First-principles data

Crystal, Symmetry, Functional, Electron effective mass m* [m_0]
triclinic CrZnBi2O6, "P1, #1", r²SCAN+U, 2.70
trigonal CdHg2Cs3F9, "P-3m1, #164", r2SCAN, 0.41
behoite (beryllium dihydroxide), -, "r²SCAN, without spin-orbit coupling, over all directions", 0.54
rhombohedral Cs6O2BrCl, "R3, #146", r²SCAN+rVV10, 0.39